crystal	symmetry	functional	result
Ir2SiSr2	C2/c	PBEsol	unit cell volume 435.0 Å³; number of formula units Z 4
Ta2V3N5	P-6m2	r2SCAN	unit cell volume (Z = 1) 95.31 Å³